{"compound": "monoclinic GeLa8Sn2", "space_group": "C2/m, No. 12", "method": "r²SCAN", "E_hull [meV per atom]": 84, "cohesive energy per atom [eV per atom]": 4.35, "DOS at the Fermi level [per eV per atom]": 1.04, "bare electronic specific heat coefficient γ [mJ/(mol K²)]": 27.0, "mass per unit volume [g/cc]": 6.62, "formation energy with SOC [eV per atom]": -0.550}
{"compound": "orthorhombic Pt3Sn2", "space_group": "Cmcm, No. 63", "method": "r²SCAN", "E_hull [meV per atom]": 24, "cohesive energy per atom [eV per atom]": 5.21, "DOS at the Fermi level [per eV per atom]": 0.35, "bare electronic specific heat coefficient γ [mJ/(mol K²)]": 4.15, "mass per unit volume [g/cc]": 14.46, "formation energy with SOC [eV per atom]": -0.450}
{"compound": "orthorhombic Al2Y3Zn9", "space_group": "Immm, No. 71", "method": "r²SCAN", "E_hull [meV per atom]": 8, "cohesive energy per atom [eV per atom]": 2.75, "DOS at the Fermi level [per eV per atom]": 0.38, "bare electronic specific heat coefficient γ [mJ/(mol K²)]": 12.6, "mass per unit volume [g/cc]": 6.09}
{"compound": "La8As4Se3", "space_group": "C2/m", "method": "r2SCAN+rVV10", "E_hull [meV per atom]": 44, "cohesive energy per atom [eV per atom]": 5.51, "DOS at the Fermi level [per eV per atom]": 0.50, "bare electronic specific heat coefficient γ [mJ/(mol K²)]": 17.7, "mass per unit volume [g/cc]": 6.00}
{"compound": "tetragonal Cs4F10Pu", "space_group": "I4/m, No. 87", "method": "r²SCAN", "E_hull [meV per atom]": 41, "cohesive energy per atom [eV per atom]": 3.99, "DOS at the Fermi level [per eV per atom]": 0.56, "bare electronic specific heat coefficient γ [mJ/(mol K²)]": 19.8, "mass per unit volume [g/cc]": 4.64, "formation energy with SOC [eV per atom]": -3.038}
{"compound": "orthorhombic GePd8Sn2", "space_group": "Immm, No. 71", "method": "r²SCAN", "E_hull [meV per atom]": 60, "cohesive energy per atom [eV per atom]": 4.38, "DOS at the Fermi level [per eV per atom]": 0.38, "bare electronic specific heat coefficient γ [mJ/(mol K²)]": 9.9, "mass per unit volume [g/cc]": 10.81, "formation energy with SOC [eV per atom]": -0.449}
{"compound": "tetragonal Al3AuY", "space_group": "I4mm, No. 107", "method": "r²SCAN", "E_hull [meV per atom]": 0.0, "cohesive energy per atom [eV per atom]": 4.31, "DOS at the Fermi level [per eV per atom]": 0.24, "bare electronic specific heat coefficient γ [mJ/(mol K²)]": 2.85, "mass per unit volume [g/cc]": 6.27, "formation energy with SOC [eV per atom]": -0.673}
{"compound": "rhombohedral AlCs2O12Te3", "space_group": "R-3m, No. 166", "method": "r²SCAN", "E_hull [meV per atom]": 7, "cohesive energy per atom [eV per atom]": 4.08, "DOS at the Fermi level [per eV per atom]": 0.30, "bare electronic specific heat coefficient γ [mJ/(mol K²)]": 12.6, "mass per unit volume [g/cc]": 5.62, "formation energy with SOC [eV per atom]": -1.520}
{"compound": "tetragonal Al5LaPt", "space_group": "P4/mmm, No. 123", "method": "r²SCAN", "E_hull [meV per atom]": 118, "cohesive energy per atom [eV per atom]": 4.55, "DOS at the Fermi level [per eV per atom]": 0.38, "bare electronic specific heat coefficient γ [mJ/(mol K²)]": 6.30, "mass per unit volume [g/cc]": 5.71, "formation energy with SOC [eV per atom]": -0.614}
{"compound": "La3P2S", "space_group": "P-3m1", "method": "r2SCAN+rVV10", "E_hull [meV per atom]": 10, "cohesive energy per atom [eV per atom]": 5.89, "DOS at the Fermi level [per eV per atom]": 0.28, "bare electronic specific heat coefficient γ [mJ/(mol K²)]": 4.02, "mass per unit volume [g/cc]": 5.26}
{"compound": "monoclinic AgAu3GaIn", "space_group": "P21/m, No. 11", "method": "r²SCAN", "E_hull [meV per atom]": 74, "cohesive energy per atom [eV per atom]": 3.18, "DOS at the Fermi level [per eV per atom]": 0.26, "bare electronic specific heat coefficient γ [mJ/(mol K²)]": 3.60, "mass per unit volume [g/cc]": 13.4, "formation energy with SOC [eV per atom]": -0.120}
{"compound": "AgZn4Ga", "space_group": "F-43m", "method": "r²SCAN", "E_hull [meV per atom]": 97, "cohesive energy per atom [eV per atom]": 1.86, "DOS at the Fermi level [per eV per atom]": 0.24, "bare electronic specific heat coefficient γ [mJ/(mol K²)]": 3.36, "mass per unit volume [g/cc]": 7.83}